[r²SCAN+rVV10] CuVCl3 (space group No. 188): ρ_calc = 3.61 g/cm³, formation energy with respect to competing phases = 74 meV per atom, cohesive energy (E_coh) = 3.88 eV atom⁻¹
[WC] InGaO3 (space group No. 148): directionally averaged hole effective mass (harmonic mean) = 1.734 m₀
[PBEsol] Li3Sn (space group Fm-3m), wavelength: 800, thickness: 10: minimum ħω_p over polarizations = 5.84 eV, ratio of the second-largest to the largest principal plasma energy = 1, energy width ΔE of the transparent range above the lowest plasmon resonance = 0.58 eV, spectral reflectance at 800 nm = 89 %, plasmonic quality factor −ε1/ε2 at 800 nm = 5.44, L* colour parameter = 46
[PBEsol+D3] cubic SrF2 (space group Fm-3m) (remark: without LO-TO splitting): highest optical phonon frequency at Γ = 285 cm⁻¹ [measured: highest zone-centre phonon = 383 cm⁻¹ (fluorite, 300 K)]
[PBEsol] Ta2N3 (space group P-4m2), wavelength: 633, thickness: 10: minimum ħω_p over polarizations = 2.12 eV, energy width ΔE of the transparent range above the lowest plasmon resonance = 0.02 eV, spectral reflectance at 633 nm = 32 %, plasmonic quality factor −ε1/ε2 at 633 nm = 0.00, L* colour parameter = 65, red–green coordinate a* = -1
[r2SCAN] NbV2Al (space group Fm-3m): ΔHf = -0.3 eV atom⁻¹
[HSE06, on the structure from r²SCAN, of the electrons alone, at long wavelengths] HfO(ClO2)2 (space group C2221): optical birefringence from the HSE06 hybrid functional = 0.299, n_HSE06 = 1.688
[r²SCAN+rVV10] KCuThS3 (space group No. 63): average volume per atom = 24 Å3/atom
[r²SCAN+U] CuCrO4 (space group Cmcm): ρ_calc = 4.28 g/cm³
[r²SCAN+rVV10] Tl4WMoO8 (space group P1): net spin moment = 0.0 μB/atom
[PBEsol] antifluorite Li2S (space group No. 225), -1% uniaxial strain along [111]: cell parameter a = 5.643 Å, ρ_calc = 1.698 g/cm³, mean nearest-neighbor separation = 2.430 Å, shortest Li–X distance (X in the first shell) = 2.430 Å, longest Li–X distance (X = first-shell neighbor) = 2.448 Å, average transverse strain = 0.188 % [measured: unstrained Li2S (Fm-3m): density = 1.66 g/cm³ (given as specific gravity); unstrained Li2S (cF12, Fm-3m): a = 5.72 Å]
[LAK] Al3PSb2 (space group No. 119), +3.38% shear strain between [001] and [100]: computed lowest direct band-gap energy E_dir = 1.384 eV
[r2SCAN] BeSiBN3 (space group No. 9): ρ_calc = 3.33 g/cm³, formation energy with respect to competing phases = 119 meV per atom, cohesive energy (E_coh) = 6.11 eV atom⁻¹
[r2SCAN] TaRuRhTi (space group No. 99): average volume per atom = 15 Å3/atom
[HSE06] BaLuNbO5 (space group No. 38): computed minimum direct band gap = 3.03 eV, ρ_calc = 6.89 g/cm³, formation energy with respect to competing phases = 164 meV per atom
[r2SCAN] Y3PdAl5 (space group No. 189): average volume per atom = 21 Å3/atom
[HSE06] ReAlSi (space group No. 5): computed minimum direct band gap = 1.23 eV
[PET-OMAD-S (machine-learned potential)] Pt2Cd3Ga (space group No. 224): elastic Debye temperature θD = 127.7 K
[evGW0] rock-salt SrO: computed band-gap energy = 5.7 eV [measured: band gap = 5.7 eV]
[r2SCAN] La3MnO (space group No. 221): maximum on-site magnetic moment = 4.70 μB, saturation magnetization = 0.35 T, absolute DOS spin polarization at EF = 2 %, FM stabilisation energy against the most favourable competing order = 29 meV per magnetic atom
[r²SCAN+rVV10] MgThN2 (space group No. 156): DOS effective mass of electrons mde = 4.13 m₀, minimum directional electron effective mass = 0.99 m₀, maximum directional electron effective mass = 1.45 m₀, energy of the next band above the CBM at the same k-point, relative to the CBM = 1.83 eV, density of states effective mass of holes mdh = 2.45 m₀, lowest hole effective mass in any crystal direction = 0.67 m₀
[PET-MAD-S 1.6 (machine-learned potential)] α-Ti, at 6 GPa (remark: without LO-TO splitting): highest optical phonon frequency at Γ = 229 cm⁻¹
[PBEsol] Si: the Si(001) surface with 1 As, 1 P, 1 Si and 2 H added, structure b2ad48: relative energy (starting structure = 0) = -0.84 eV
[r²SCAN+rVV10] MnTl2SnPo4 (space group No. 121): ρ_calc = 8.72 g/cm³, formation energy with respect to competing phases = -7 meV per atom, cohesive energy (E_coh) = 2.91 eV atom⁻¹
[MACE-MPA-0+D3(BJ) (machine-learned potential)] ordered In0.5Ga0.5S (space group No. 160): lowest zone-centre optic mode frequency (negative when imaginary) = 65.60 cm⁻¹
[PBEsol] rutile IrO2, at 1.5 GPa: ρ(300 K) = 8 μΩ cm [measured: IrO2 (P42/mnm) at ambient pressure: resistivity = 50 μΩ cm (300 K)]
[r2SCAN] Ra5Ag2O9 (space group No. 139): ρ_calc = 8.58 g/cm³, formation energy with respect to competing phases = 62 meV per atom, cohesive energy (E_coh) = 4.18 eV atom⁻¹, D(EF) = 0.28 per eV per atom
[r²SCAN] SnS with 10% SnSe, doped with 10^18.55 cm⁻³ Na, grown at 400 °C with anion share 1 and 10^−1.5 bar of hydrogen, annealed at 400 °C (remark: hydrogen from H2 or its compound with the anion, whichever gives it the lower chemical potential): log₁₀(p/cm⁻³) = 19.79, log₁₀ of the solute saturation concentration in cm⁻³ = 20.30, supersaturation in energy terms = -0.351 eV
[r2SCAN] Nd3Pd3Bi4 (space group P-4m2) (remark: 4f moments left out): net spin moment = 0.0 μB/atom
[r²SCAN+rVV10] WCCl (space group No. 59): ρ_calc = 7.65 g/cm³, formation energy with respect to competing phases = 380 meV per atom, cohesive energy (E_coh) = 6.00 eV atom⁻¹, D(EF) = 0.33 per eV per atom
[r2SCAN] Fe2N (space group P-1): net spin moment = 1.0 μB/atom [measured: Fe2N (ζ, Pbcn): saturation moment per atom = 0.033 μB (0 K)]
[PET-OMAD-S (machine-learned potential)] Ga2AlAs3 (space group I-4m2): bulk modulus = 65 GPa